{"formula": "RbNiAsF6", "sg": "P3", "xc": "HSE06 hybrid DFT", "computed energy band gap [eV]": 5.52}